Computed values

compound; symmetry; system; functional; remark; result; lab value
triclinic CaLaHfB₃N₆; P1̄, #2; -; r2SCAN+rVV10; -; "rigidity modulus 62 GPa; tensile modulus 160 GPa"; -
orthorhombic HfPdGa₂; Pnma, #62; -; DFT-r2SCAN; -; calculated fundamental gap including spin–orbit effects 0.00 eV; -
amorphous Hf₂Si₂N₂O₅; -; boron-on-silicon substitution; DFT-HSE06; "this method failed its lab check in oxides; a learned potential made the glass"; standard deviation over sites of the 0/-1 transition level above the valence band edge 0.32 eV; -
K-phase YSiO₂N; C2/c, #15; -; DFT-r2SCAN; -; "single-crystal elastic constant C44 88.3 GPa; single-crystal elastic constant C55 104 GPa; single-crystal elastic constant C66 54.7 GPa; single-crystal elastic constant C15 11.5 GPa; single-crystal elastic constant C25 12.1 GPa; single-crystal elastic constant C35 -6.8 GPa"; -
orthorhombic PbTi₂O₅; Pmmn, #59; -; r2SCAN+U; -; calculated smallest direct band-gap energy Eg,dir 3.12 eV; -
hexagonal RbZnF3; P63/mmc; at 300 K; DFT-r2SCAN; -; "κL along a in a single 100 nm grain 1.7 W m-1 K-1; lattice thermal conductivity along the b axis within a single 100 nm grain 1.7 W m-1 K-1; lattice thermal conductivity along the c axis within a single 100 nm grain 1.7 W m-1 K-1"; -
monoclinic Co₂RhTe₆; C2/m, #12; -; DFT-r2SCAN; -; "optical reflectivity R at 450 nm 50 %; optical reflectivity R at 550 nm 55 %; optical reflectivity R at 633 nm 55 %; optical reflectivity R at 650 nm 55 %"; -
CdCu6In; P-6m2; -; DFT (LDA); doubtful; D(E) averaged from about 0.2 eV below to about 0.2 eV above EF 0.303 states/eV per atom; -
orthorhombic Sm₃OsO₇; Cmcm, #63; -; r2SCAN and PBEsol+U; has imaginary modes; "electronic part of the relative permittivity (εel) 5.96; index of refraction (n) 2.44; n_max − n_min 0.155; below-gap reflectance 0.175; optical polarizability 22.1 Å³ per formula unit; highest polar LO phonon frequency 727 cm-1"; -
CsH2Br3; C2/c; -; r2SCAN+rVV10 shifted to the HSE06 gap; -; "long-wavelength limit of the optical refractive index n∞ 1.77; electronic part of the relative permittivity (εel) 3.14; n at 589 nm 1.81; double refraction at long wavelengths 0.220; optical anisotropy Δn (589 nm) 0.241; Abbe no. 33"; -
orthorhombic CaYCuTeSe₂; Cmcm, #63; nitrogen-on-tellurium substitution; DFT-HSE06; -; "acceptor ionization energy (0/-) 0.16 eV; trap depth Ec − Et (0/-) 1.31 eV"; -
triclinic PdVTe₆; P1̄, #2; -; r2SCAN+rVV10; -; "tellurium 5p occupation number per atom 4.1; occupied Te 5p band center relative to the Fermi level -3.12 eV"; -
triclinic Ba₂P₂O₇; P1, #1; -; DFT-r2SCAN; -; "energy above the convex hull 66 meV per atom; E_coh per atom 5.75 eV/atom; crystallographic density Dx 4.44 g/cm^3"; Ba2P2O7 (phase not stated): density = 3.9 g/cm³ (listed as specific gravity)
tetragonal Hf₂TiInN; P4/mmm, #123; -; DFT-r2SCAN; -; "average volume of hafnium atoms by Bader partitioning 16.0 Å³; average volume of titanium atoms by Bader partitioning 12.5 Å³; average volume of indium atoms by Bader partitioning 26.8 Å³; average volume of nitrogen atoms by Bader partitioning 12.0 Å³"; -
Co7Ni3; Amm2; wavelength: 555, thickness: 10; PBEsol, from the optical spectrum; -; free-carrier plasma frequency ωp 5.99 eV; -
tetragonal NiRh₃Zn₄; P4/mmm, #123; -; DFT-r2SCAN; -; "unscreened Drude plasma energy 5.74 eV; smallest eigenvalue of the unscreened plasma frequency tensor 4.76 eV; localized surface plasmon resonance quality factor −ε1/ε2 at 633 nm 0.25; solar absorptance αs (opaque) 37 %; visible light transmission (VLT) through a 10 nm film 30 %; average interband contribution to Im(ε) in the 800–2500 nm range 24"; -